Yb7Pb3O2 (ytterbium lead oxide) [I4/mmm, #139] was studied in r2SCAN, where its cell volume per atom equals 24 A^3/atom.
CaZnSi [P63/mmc] was studied in r2SCAN, where its lowest intraband plasma frequency over all polarization directions equals 1.22 eV, its ħω_p (largest principal component) equals 1.67 eV, its rms Fermi velocity equals 3.61 10⁵ m/s, its product of bulk resistivity and electron mean free path equals 92.3 10⁻¹⁶ Ω m², its resistivity × electron MFP, best axis equals 91.5 10⁻¹⁶ Ω m² and its resistivity × electron MFP, worst axis equals 94.0 10⁻¹⁶ Ω m².